Calculated properties

r²SCAN gives L12 CoPt$_3$ a unit-cell volume (Z = 1) of 58.00 Å³ and a volume per atom of 14.50 Å³.